Simulation summary

Compound & Space group & Theory & Nearest neighbours (H–F) [Å] & Nearest neighbours (Mo–F) [Å] & Nearest neighbours (Na–F) [Å] \\
\hline
NaMoH2F8 & Cccm & r²SCAN+U & 0.95 & 1.87 & 2.35 \\